Ti2AlO4 in I-4; r2SCAN+U shifted to the HSE06 gap; limiting efficiency of a 0.5-micrometre-thick solar cell based on the direct absorption spectrum 32.2 %